Calculated properties

r2SCAN run on Sc5ZrIn6 (Immm) finished: volume = 22.2 Å³/atom
r2SCAN run on Sr2CuTe2F2 (P-4m2) finished: mean Bader charge (Sr) = 1.61 e, mean Bader charge (Cu) = 0.23 e, mean Bader charge (Te) = -0.85 e, mean Bader charge (F) = -0.88 e
r2SCAN run on Bi12NiO20 (100) surface (I23), outermost layer 2 O, subsurface 4 Bi finished: work function = 5.19 eV
PBE0 run on m-HfO2, interstitial Li (remark: some electrons of Li_i(-1) may be the host's own) finished: metastable transition level above valence band (0/-1) = 5.81 eV
r2SCAN+D3(BJ)-ATM run on In2AlPAs2 (P3m1), neutral In on the As site (site 2 of 4), 48-atom cell, from the pure elements (remark: doubtful) finished: defect formation energy = 2.99 eV
r2SCAN+rVV10 run on BaGd2Te4 (Pnma) finished: highest phonon frequency = 169 cm-1, highest longitudinal phonon frequency at gamma = 167 cm-1, mean phonon frequency = 93 cm-1, Debye temperature of the mean phonon frequency = 178 K, widest phonon gap = 0 cm-1, zero point energy = 17.3 meV/atom
r2SCAN run on Pr3Si2 (P4/mbm) finished: interband ε2 (0.5 eV) = 44, interband ε2 (0.75 eV) = 40, interband ε2 (1 eV) = 36, interband ε2 (1.25 eV) = 27, interband ε2 (1.5 eV) = 19, interband ε2 (2 eV) = 15
r2SCAN+rVV10 run on SrYCuTe2Se (Cmcm), at 300 K finished: lattice thermal conductivity = 1.9 W/(m K), isotopically pure lattice thermal conductivity = 1.9 W/(m K), lattice thermal conductivity in 100 nm grains = 1.5 W/(m K), lattice thermal diffusivity = 1.3 mm²/s, isochoric heat capacity = 1.48 MJ/(m³ K), heat capacity weighted anharmonic linewidth percent of frequency = 4.1
r2SCAN run on Ti2Ge3Si (C222_1), isolated Pd solute atom (remark: it replaces Si; with a chemical potential of -0.27 eV for the replaced atom) finished: heat of solution from its element = 0.34 eV
r2SCAN+U run on K3SrNp2O9 (P3m1) finished: net spin moment (with spin-orbit coupling) = 0.94 μB per formula unit
PBEsol run on hexagonal ZrO, +1.8% shear strain between [0001] and [1-100] (remark: without LO-TO splitting) finished: top optical phonon = 536 cm-1
r2SCAN run on Ba5Ca7 (Pmm2) finished: volume = 52.7 Å³/atom
r2SCAN run on Ba2TaO3N (Cmcm) finished: energy above hull = 0.0 meV/atom, cohesive energy = 6.37 eV/atom, density = 7.54 g/cm³, formation energy with spin-orbit coupling = -2.748 eV/atom
r2SCAN run on CuPtSbS3 (P2_12_12_1) finished: lattice thermal conductivity in its best direction at 300 K by the Boltzmann equation in r2SCAN = 3.93 W/(m K)
PBEsol run on Cs4AuH3 (Fmmm) finished: lattice constant a = 9.352 Å, lattice constant b = 13.03 Å, lattice constant c = 18.27 Å, density = 4.365 g/cm³, mean distance to the nearest neighbour = 3.182 Å
r2SCAN run on Sc3RhGa3Ge2 (P-62m) finished: interband ε2 (3 eV) = 19, interband ε2 (5 eV) = 10
HSE06 run on Cs2SrI2Cl2 (I4/mmm) finished: calculated least direct gap = 5.26 eV, calculated band gap with spin-orbit coupling = 4.93 eV, calculated least direct gap with spin-orbit coupling = 4.93 eV
r2SCAN run on HfPd9Ag2 (P4/mmm) finished: bulk modulus = 167 GPa
HSE06 run on β-Si3N4, vacancy-assisted diffusion of substitutional P on N sites, charge state +1 (remark: At the highest saddle the closed shell isn't the lowest electronic state) finished: migration barrier (along [0 0 1]) = 5.02 eV, top of the highest hop in which the guest moves = 2.98 eV
r2SCAN run on Ge4S3Se (P4/mmm) finished: volume = 20.2 Å³/atom
r2SCAN+U run on Mg2FeNb2O8 (C2/c) finished: hole mass (along b) = 18 m_e, hole mass (along c) = 20 m_e
r2SCAN shifted to the HSE06 gap run on SrLu2O4 (Fd-3m) finished: refractive index at long wavelengths = 1.86, electronic permittivity = 3.46, refractive index at 589 nm = 1.89, Abbe number = 43, onset of direct absorption at 1 per μm = 5.19 eV, calculated onset above band gap = 0.28 eV
HSE06 run on LiHoO2 (P2_1/c), hole carriers finished: Seebeck coefficient at 900 K (doping 1e+18 per cm³) = 838 μV/K, Seebeck coefficient at 900 K (doping 1e+19 per cm³) = 640 μV/K, Seebeck coefficient at 900 K (doping 1e+20 per cm³) = 441 μV/K, Seebeck coefficient at 900 K (doping 1e+21 per cm³) = 242 μV/K
PBE+U run on spinel ZnCo2O4 (remark: without LO-TO splitting) finished: top optical phonon = 683 cm-1; vs measured: ZnCo2O4 (spinel, Fd-3m): highest zone-centre phonon 686.31 cm⁻¹ (A1g, Raman-active modes only, cation-disordered electrodeposited film)
PET-OMat-S (machine-learned potential) run on Y4N2S2Se (C2/m) finished: shear modulus (Hill average) = 41.67 GPa, Young's modulus (Hill average) = 105.5 GPa, Poisson's ratio (Hill average) = 0.266, longitudinal speed of sound in a polycrystal = 5.431 km/s, transverse speed of sound in a polycrystal = 3.069 km/s, elastic Debye temperature = 362.9 K
r2SCAN run on Sc3Te (021) surface (Cmcm), outermost layer Sc, subsurface ScTe finished: outer atoms move out from slab middle (Sc) = -0.01 Å
r2SCAN run on CeY2PuO8 (Pmmm) finished: nearest neighbours (Pu–O) = 2.14 Å, nearest neighbours (Ce–O) = 2.32 Å, nearest neighbours (Y–O) = 2.32 Å
r2SCAN run on Ti2Mo8AlNi (P-1), at 3 GPa finished: volume = 15.0 Å³/atom
r2SCAN+rVV10 run on P63/mmc Mg(0001) on R-3m Sb2Te3(0001) (remark: this method failed a lab check: work of separation) finished: work of separation = 0.546 J/m²
HSE12s run on TaPd5Al4 (101) surface (P4/mmm), 8.7 Å film (remark: doubtful: it includes the strain energy of another functional's geometry) finished: surface energy = 1.90 J/m2
r2SCAN and r2SCAN+rVV10 run on Cu2MoSe4 (I-42m) (remark: signs depend on the cell's orientation) finished: ions' part of the Pockels coefficient (r41) = 0.42 pm/V, ions' part of the Pockels coefficient (r63) = 0.56 pm/V
PBEsol run on Ti2Nb2RuAl7 (Imm2) finished: density of states within about 0.4 eV of the Fermi level = 0.578 states/eV per atom